First-principles data

r2SCAN with spin–orbit coupling run on monoclinic C11H13BrN2O [P21, #4] finished: spin-orbit-induced spin splitting in the valence band = 0.00 meV, spin-splitting energy ΔE (CB) = 2 meV
r2SCAN with spin–orbit coupling run on orthorhombic V2NbKO8 [Pnma, #62] finished: spin-orbit-induced spin splitting in the valence band = 0.00 meV, valence-band linear Rashba/Dresselhaus spin-splitting coefficient = 0.00 eV Å, spin-splitting energy ΔE (CB) = 0.00 meV, linear spin-splitting coefficient of the conduction band = 0.00 eV Å
r2SCAN with spin–orbit coupling run on triclinic C8H8N8O7 [P-1, #2] finished: spin-orbit-induced spin splitting in the valence band = 0.00 meV, valence-band linear Rashba/Dresselhaus spin-splitting coefficient = 0.00 eV Å, spin-splitting energy ΔE (CB) = 0.00 meV, linear spin-splitting coefficient of the conduction band = 0.00 eV Å
r2SCAN with spin–orbit coupling run on monoclinic C6H11N3O3 [P21, #4] finished: spin-orbit-induced spin splitting in the valence band = 0.00 meV, spin-splitting energy ΔE (CB) = 0.00 meV
r2SCAN with spin–orbit coupling run on orthorhombic HgCuSCl [Pmma, #51] finished: spin-orbit-induced spin splitting in the valence band = 0.00 meV, valence-band linear Rashba/Dresselhaus spin-splitting coefficient = 0.00 eV Å, spin-splitting energy ΔE (CB) = 0.00 meV, linear spin-splitting coefficient of the conduction band = 0.00 eV Å
r2SCAN with spin–orbit coupling run on tetragonal CuYOSe [P4/nmm, #129] finished: spin-orbit-induced spin splitting in the valence band = 0.00 meV, valence-band linear Rashba/Dresselhaus spin-splitting coefficient = 0.00 eV Å, spin-splitting energy ΔE (CB) = 0.00 meV, linear spin-splitting coefficient of the conduction band = 0.00 eV Å
r2SCAN with spin–orbit coupling run on monoclinic ZrLiCsSe3 [P21/m, #11] finished: spin-orbit-induced spin splitting in the valence band = 0.00 meV, valence-band linear Rashba/Dresselhaus spin-splitting coefficient = 0.00 eV Å, spin-splitting energy ΔE (CB) = 0.00 meV, linear spin-splitting coefficient of the conduction band = 0.00 eV Å
r2SCAN with spin–orbit coupling run on orthorhombic ordered Ga0.5Al0.5Cl2 [Pnna, #52] finished: spin-orbit-induced spin splitting in the valence band = 0.00 meV, valence-band linear Rashba/Dresselhaus spin-splitting coefficient = 0.00 eV Å, spin-splitting energy ΔE (CB) = 0.00 meV, linear spin-splitting coefficient of the conduction band = 0.00 eV Å
r2SCAN with spin–orbit coupling run on Ru3Al2Si3 [P-1] finished: spin-orbit-induced spin splitting in the valence band = 0.00 meV, valence-band linear Rashba/Dresselhaus spin-splitting coefficient = 0.00 eV Å, spin-splitting energy ΔE (CB) = 0.00 meV, linear spin-splitting coefficient of the conduction band = 0.00 eV Å
r2SCAN with spin–orbit coupling run on triclinic C6H12O12·2H2O [P-1, #2] finished: spin-orbit-induced spin splitting in the valence band = 0.00 meV, valence-band linear Rashba/Dresselhaus spin-splitting coefficient = 0.00 eV Å, spin-splitting energy ΔE (CB) = 0.00 meV, linear spin-splitting coefficient of the conduction band = 0.00 eV Å
r2SCAN with spin–orbit coupling run on CuInHfSe3 [P21/m] finished: spin-orbit-induced spin splitting in the valence band = 0.00 meV, valence-band linear Rashba/Dresselhaus spin-splitting coefficient = 0.00 eV Å, spin-splitting energy ΔE (CB) = 0.00 meV, linear spin-splitting coefficient of the conduction band = 0.00 eV Å
r2SCAN with spin–orbit coupling run on trigonal cesium hexahydroperoxostannate [P-3, #147] finished: spin-orbit-induced spin splitting in the valence band = 0.00 meV, valence-band linear Rashba/Dresselhaus spin-splitting coefficient = 0.00 eV Å, spin-splitting energy ΔE (CB) = 0.00 meV, linear spin-splitting coefficient of the conduction band = 0.00 eV Å
r2SCAN with spin–orbit coupling run on monoclinic BiLuO3 [C2/c, #15] finished: spin-orbit-induced spin splitting in the valence band = 0.00 meV, valence-band linear Rashba/Dresselhaus spin-splitting coefficient = 0.00 eV Å, spin-splitting energy ΔE (CB) = 0.00 meV, linear spin-splitting coefficient of the conduction band = 0.00 eV Å
r2SCAN with spin–orbit coupling run on triclinic C5H10N2O8Zn [P-1, #2] finished: spin-orbit-induced spin splitting in the valence band = 0.00 meV, valence-band linear Rashba/Dresselhaus spin-splitting coefficient = 0.00 eV Å, spin-splitting energy ΔE (CB) = 0.00 meV, linear spin-splitting coefficient of the conduction band = 0.00 eV Å
r2SCAN with spin–orbit coupling run on triclinic Ag9Ge2O11N [P1, #1] finished: spin-orbit-induced spin splitting in the valence band = 3 meV, spin-splitting energy ΔE (CB) = 0.00 meV
r2SCAN with spin–orbit coupling run on triclinic Na2SbO6H5 [P-1, #2] finished: spin-orbit-induced spin splitting in the valence band = 0.00 meV, valence-band linear Rashba/Dresselhaus spin-splitting coefficient = 0.00 eV Å, spin-splitting energy ΔE (CB) = 0.00 meV, linear spin-splitting coefficient of the conduction band = 0.00 eV Å
r2SCAN with spin–orbit coupling run on Cs2PtCl3F [Amm2] finished: spin-orbit-induced spin splitting in the valence band = 8 meV, valence-band linear Rashba/Dresselhaus spin-splitting coefficient = 0.07 eV Å, spin-splitting energy ΔE (CB) = 0.00 meV
r2SCAN with spin–orbit coupling run on Ca2(Cl2)(SO4)2 [C2/m] finished: spin-orbit-induced spin splitting in the valence band = 0.00 meV, valence-band linear Rashba/Dresselhaus spin-splitting coefficient = 0.00 eV Å, spin-splitting energy ΔE (CB) = 0.00 meV, linear spin-splitting coefficient of the conduction band = 0.00 eV Å
r2SCAN with spin–orbit coupling run on tetragonal BeLi2Br4 [I-42m, #121] finished: spin-orbit-induced spin splitting in the valence band = 5 meV, valence-band linear Rashba/Dresselhaus spin-splitting coefficient = 0.11 eV Å, spin-splitting energy ΔE (CB) = 0.00 meV
r2SCAN with spin–orbit coupling run on monoclinic ZnKAsSe3 [P21/m, #11] finished: spin-orbit-induced spin splitting in the valence band = 0.00 meV, valence-band linear Rashba/Dresselhaus spin-splitting coefficient = 0.00 eV Å, spin-splitting energy ΔE (CB) = 0.00 meV, linear spin-splitting coefficient of the conduction band = 0.00 eV Å
r2SCAN with spin–orbit coupling run on orthorhombic SrRbSb [Pnma, #62] finished: spin-orbit-induced spin splitting in the valence band = 0.00 meV, valence-band linear Rashba/Dresselhaus spin-splitting coefficient = 0.00 eV Å, spin-splitting energy ΔE (CB) = 0.00 meV, linear spin-splitting coefficient of the conduction band = 0.00 eV Å
r2SCAN with spin–orbit coupling run on hexagonal chlorapatite Ca5P3O12Cl finished: spin-orbit-induced spin splitting in the valence band = 0.00 meV, valence-band linear Rashba/Dresselhaus spin-splitting coefficient = 0.00 eV Å, spin-splitting energy ΔE (CB) = 0.00 meV, linear spin-splitting coefficient of the conduction band = 0.00 eV Å
r2SCAN with spin–orbit coupling run on monoclinic ordered Hf0.5Ti0.5S2 [P2/m, #10] finished: spin-orbit-induced spin splitting in the valence band = 0.00 meV, valence-band linear Rashba/Dresselhaus spin-splitting coefficient = 0.00 eV Å, spin-splitting energy ΔE (CB) = 0.00 meV, linear spin-splitting coefficient of the conduction band = 0.00 eV Å
r2SCAN with spin–orbit coupling run on hexagonal strontium nitride iodide [P63/mmc, #194] finished: spin-orbit-induced spin splitting in the valence band = 0.00 meV, valence-band linear Rashba/Dresselhaus spin-splitting coefficient = 0.00 eV Å, spin-splitting energy ΔE (CB) = 0.00 meV, linear spin-splitting coefficient of the conduction band = 0.00 eV Å